DFT results

Formula & Space group & System & Method & Mean nearest-neighbour distance [angstrom] & Mean distance between the titanium site and the 6 closest atoms [angstrom] \\
\hline
Pt$_2$Ti$_2$MoWS$_{12}$ & #5 & lattice parameters set to Pt$_2$Sn$_2$MoWS$_{12}$ values & rev-vdW-DF2 & 2.383 & 2.521 \\